Computed values

With MACE-MPA-0 (machine-learned potential), we obtain for Sn6CuPd in R-3 a volume of 24.5 Å³ per atom. With r2SCAN+rVV10, we obtain for Ba2HBr2F in P-4m2 (remark: without LO-TO splitting) a highest zone-center phonon frequency of 831 cm⁻¹.